Simulation summary

With DFT-r2SCAN, we obtain for ScNi<sub>5</sub>Sb in No. 123 a bare Drude plasma energy of 2.47 eV, a minimum unscreened ħω_p over polarizations of 2.26 eV, a lowest volume plasmon energy E<sub>p</sub> of 14.26 eV, a localized surface plasmon resonance quality factor −ε<sub>1</sub>/ε<sub>2</sub> at 633 nm of 0.43, an opaque-surface solar absorptance α<sub>sol</sub> of 37 % and a luminous transmittance of a 10 nm thick film of 19 %.

Calculations on In<sub>2</sub>Al<sub>5</sub>P<sub>3</sub>As<sub>4</sub> in No. 160 (-3% uniaxial strain along [0001]) with DFT (LDA) yield a cell volume per atom of 22 Å³/atom.

Calculations on TaNiTe<sub>5</sub> in No. 63 with r²SCAN+rVV10 yield a cell volume per atom of 27 Å³/atom.

With r²SCAN+U, we obtain for FePaV2O8 in Cm an E<sub>f</sub> of -2.6 eV atom⁻¹.

With DD-RSH-CAM, we obtain for a H<sub>i</sub> center in Cd<sub>3</sub>BeS<sub>4</sub> in No. 121 a (+/-) thermodynamic transition level above the valence band edge of 2.60 eV and a (+/-) thermodynamic transition level below the conduction band edge of 0.65 eV.

With r²SCAN shifted to the HSE06 gap, we obtain for HfSn(BO<sub>3</sub>)<sub>2</sub> in No. 148 a lowest photon energy with direct absorption coefficient α<sub>dir</sub> ≥ 1 μm⁻¹ of 4.92 eV, a computed absorption onset energy minus bandgap of 0.06 eV, a lowest photon energy with direct absorption coefficient α<sub>dir</sub> ≥ 10 μm⁻¹ of 4.96 eV, an α at 589 nm (direct transitions only) of 0.00 per μm and an ideal solar conversion efficiency of a 0.5 micron thick PV cell without phonon-assisted absorption of 0.0 %.

Calculations on FrLiI<sub>2</sub> in No. 129 with DFT-HSE06 yield a computed smallest valence-to-conduction band separation at the same k-point of 4.77 eV, a computed band gap with SOC of 4.31 eV and a computed minimum direct band gap with spin-orbit coupling of 4.38 eV.

Calculations on C<sub>4</sub>H<sub>7</sub>I<sub>2</sub>NSe<sub>2</sub> in No. 9 with DFT-PBEsol yield a mass per unit volume of 3.202 g cm⁻³, a mean NN distance of 1.443 Å, a lattice constant a of 16.74 Å, a lattice parameter b of 5.981 Å, a lattice parameter c of 12.73 Å and a conventional unit cell angle β of 128.5 °.